Simulation summary

triclinic AgScW2O8 (No. 1) by DFT-r2SCAN -> electron occupation of the 4d subshell per silver atom 9.8, barycentre of the filled part of the Ag 4d band referenced to the valence band edge Ev -1.57 eV, electron occupation of the 3d subshell per scandium atom 1.1, barycentre of the filled part of the Sc 3d band referenced to the valence band edge Ev -4.45 eV, electron occupation of the 5d subshell per tungsten atom 3.1, barycentre of the filled part of the W 5d band referenced to the valence band edge Ev -5.55 eV